Computed values

crystal, symmetry, theory, result
Os2TaAl, Fm-3m, HSE, unit-cell volume 235.0 Å³; number of formula units Z 4
CrB-type YGe, Cmcm, HISS, conventional cell volume (Z = 4) 180.0 Å³
TiCo6Al6, Immm, EAM (force field), cell volume V 380.0 Å³; number of atoms in the cell 26
trigonal PbSi5C6, P3m1, GFN1-xTB (tight binding), cell volume V (12 atoms) 146.0 Å³
Mg2HgCdS4, I-42m, r2SCAN+rVV10, unit-cell volume (16 atoms) 380.3 Å³; volume per atom 23.77 Å³
cubic MgNi3B, Pm-3m, r²SCAN, unit cell volume (Z = 1) 56.05 Å³
Y2SiMoO8, I-4, GGA-PBEsol, unit cell volume (Z = 2) 274.5 Å³
MnFeCoGe, F-43m, r²SCAN, unit-cell volume (Z = 4) 182.4 Å³
orthorhombic Sr2Ru4Si2AsP, Amm2, LDA, cell volume V (20 atoms) 347.6 Å³
VTcCl6, C2, HSE06+D3, volume of the unit cell (16 atoms) 348.6 Å³
monoclinic C2N4O4S3, C2/c, HSE06+D3, unit-cell volume 818.2 Å³; number of formula units Z 4
orthorhombic Pt2GeSi, Pmc2_1, r²SCAN, cell volume 126.2 Å³; number of formula units Z 2; volume per atom 15.78 Å³
rhombohedral MgCN2 (magnesium cyanamide), R-3m, optB88-vdW, unit cell volume (hexagonal axes) 134.5 Å³; number of formula units Z 3
tetragonal Ra2InO3Cl, P4/nmm, r²SCAN, conventional cell volume (14 atoms) 287.3 Å³
monoclinic CdSnGe2O6, C2/c, SevenNet-l3i5 (machine-learned potential), unit cell volume (40 atoms) 591.7 Å³
SiGe, Pm, Tersoff (force field), unit cell volume 170.2 Å³; number of formula units Z 4